First-principles data

crystal, symmetry, functional, result
AsCa₄ClS₂, I4/mmm, r2SCAN, electron density of states mass 0.77 m_e; effective density of conduction states at 300 K 1.7e+19 per cm³; distance to the next conduction band 0.00 eV; hole mass 0.70 m_e; hole density of states mass 1.1 m_e; effective density of valence states at 300 K 2.9e+19 per cm³
CsCeSn2Cl8, P-1, r²SCAN+U, electron density of states mass 18 m_e; effective density of conduction states at 300 K 1.9e+21 per cm³; distance to the next conduction band of its spin 0.01 eV; distance to the conduction bottom of the other spin 0.78 eV; hole density of states mass 20 m_e; effective density of valence states at 300 K 2.3e+21 per cm³
As₃Ba₂Ta, Cmce, r²SCAN+rVV10, electron density of states mass 0.57 m_e; effective density of conduction states at 300 K 1.1e+19 per cm³; distance to the next conduction band 0.14 eV; hole mass 0.30 m_e; hole density of states mass 0.81 m_e; effective density of valence states at 300 K 1.8e+19 per cm³
CoF₈La₂, C2/m, r²SCAN+U, electron density of states mass 9.2 m_e; effective density of conduction states at 300 K 7e+20 per cm³; distance to the next conduction band of its spin 0.67 eV; distance to the conduction bottom of the other spin 0.76 eV; hole density of states mass 27 m_e; effective density of valence states at 300 K 3.5e+21 per cm³
BaF₆LiTi, C2/c, r²SCAN+U, electron density of states mass 29 m_e; effective density of conduction states at 300 K 3.9e+21 per cm³; distance to the next conduction band of its spin 0.00 eV; distance to the conduction bottom of the other spin 0.65 eV; hole density of states mass 22 m_e; effective density of valence states at 300 K 2.6e+21 per cm³
AgF₅Ti, C2/c, r2SCAN, electron density of states mass 7.8 m_e; effective density of conduction states at 300 K 5.5e+20 per cm³; distance to the next conduction band 0.11 eV; hole mass 3.2 m_e; hole density of states mass 7.3 m_e; effective density of valence states at 300 K 4.9e+20 per cm³
BaGeO₅Zr, C2/c, r2SCAN, electron density of states mass 0.60 m_e; effective density of conduction states at 300 K 1.2e+19 per cm³; distance to the next conduction band 0.86 eV; hole mass 1.4 m_e; hole density of states mass 8.7 m_e; effective density of valence states at 300 K 6.4e+20 per cm³
AcBO3, Pnma, r2SCAN, electron density of states mass 0.48 m_e; effective density of conduction states at 300 K 8.2e+18 per cm³; distance to the next conduction band 0.23 eV; hole mass 2.6 m_e; hole density of states mass 5.5 m_e; effective density of valence states at 300 K 3.2e+20 per cm³
Cl₆CsSbTl₂, R3, r²SCAN+rVV10, electron density of states mass 1.7 m_e; effective density of conduction states at 300 K 5.5e+19 per cm³; distance to the next conduction band 0.62 eV; hole mass 2.2 m_e; hole density of states mass 2.8 m_e; effective density of valence states at 300 K 1.2e+20 per cm³
Cs₂NiP₂, Cmcm, r²SCAN+rVV10, electron density of states mass 1.8 m_e; effective density of conduction states at 300 K 6.1e+19 per cm³; distance to the next conduction band 0.39 eV; hole mass 2.3 m_e; hole density of states mass 4.9 m_e; effective density of valence states at 300 K 2.8e+20 per cm³
BiNSr₃, P6₃/mmc, r²SCAN+rVV10, electron density of states mass 0.12 m_e; effective density of conduction states at 300 K 9.8e+17 per cm³; distance to the next conduction band 0.69 eV; hole mass 0.23 m_e; hole density of states mass 0.28 m_e; effective density of valence states at 300 K 3.7e+18 per cm³
As₄Ca₃P₂Sr₃, P6̄2m, r²SCAN+rVV10, electron density of states mass 0.57 m_e; effective density of conduction states at 300 K 1.1e+19 per cm³; distance to the next conduction band 0.25 eV; hole mass 0.58 m_e; hole density of states mass 0.91 m_e; effective density of valence states at 300 K 2.2e+19 per cm³
CuO₄U, P2₁/c, r2SCAN, electron density of states mass 4.9 m_e; effective density of conduction states at 300 K 2.7e+20 per cm³; distance to the next conduction band of its spin 0.07 eV; hole mass 4.1 m_e; hole density of states mass 4.9 m_e; effective density of valence states at 300 K 2.7e+20 per cm³
CaO₆PdPt₂, Cmmm, r2SCAN, electron density of states mass 3.5 m_e; effective density of conduction states at 300 K 1.6e+20 per cm³; distance to the next conduction band 0.34 eV; hole mass 1.6 m_e; hole density of states mass 4.5 m_e; effective density of valence states at 300 K 2.4e+20 per cm³
BaGaO₇YZn₃, P6₃mc, r2SCAN, electron density of states mass 0.34 m_e; effective density of conduction states at 300 K 4.9e+18 per cm³; distance to the next conduction band 1.70 eV; hole mass 2.9 m_e; hole density of states mass 9.1 m_e; effective density of valence states at 300 K 6.9e+20 per cm³
NaCdAsO4, Pnma, r2SCAN, electron density of states mass 0.36 m_e; effective density of conduction states at 300 K 5.5e+18 per cm³; distance to the next conduction band 1.49 eV; hole mass 3.5 m_e; hole density of states mass 4.2 m_e; effective density of valence states at 300 K 2.2e+20 per cm³